When Sr$_3$LuFeO$_6$ (R$\bar{3}$c) is calculated with r²SCAN+U, the magnetization M is 0.00 μB per atom.